When S₂Te (P3̄m1, trigonal) is calculated with G₀W₀@r²SCAN (with r²SCAN's spin-orbit coupling added), the minimum vertical band gap from one-shot GW with spin-orbit coupling is 0.47 eV and the calculated difference between the direct and fundamental band gaps (G0W0+SOC) is 0.03 eV.